First-principles data

rhombohedral NaBiSe₂(101̄7) surface [R3̄m, rhombohedral] by r²SCAN+rVV10 -> surface formation energy 0.47 J/m2
Mg2Ge3O8 [C2/m], (111) surface by DFT (r2SCAN) -> surface formation energy 1.03 J/m2
rhombohedral CaHf(BO₃)₂(101̄4) surface [R3̄, rhombohedral] by DFT (r2SCAN) -> surface formation energy 0.98 J/m2
cubic SrAuP(001) surface [P2₁3, cubic], thickness t = 9.8 Å by r²SCAN+SOC (remark: doubtful: it includes the strain energy of another functional's geometry) -> surface formation energy 0.78 J/m2